Simulation summary

Crystal & Symmetry & System & Functional & Remark & Result \\
\hline
SnV2O7 & Pa-3 & - & r2SCAN & - & occupation n_5s per Sn atom 0.5; tin 5s band centre (filled states only, valence band top at zero) -6.51 eV; occupation n_5p per Sn atom 0.8; tin 5p band centre (filled states only, valence band top at zero) -4.19 eV; occupation n_3d per V atom 2.9; vanadium 3d band centre (filled states only, valence band top at zero) -3.12 eV \\
Hf-V-Rh compound Hf$_2$VRh & P4/mmm & - & r2SCAN & - & bulk modulus B 143 GPa \\
AlB$_2$N$_3$ & I$\bar{4}$m2 & +1% isotropic strain within the (001) plane & PET-OMat-S (machine-learned potential) & - & volume 7.5 Å^3/atom \\
F-43m AlAs(111)B on F-43m AlP(111)A, fit 4 & - & - & r2SCAN+rVV10 & not checked against measurements & VBO (AlAs relative to AlP) 0.65 eV; CBO (AlAs relative to AlP) 0.44 eV \\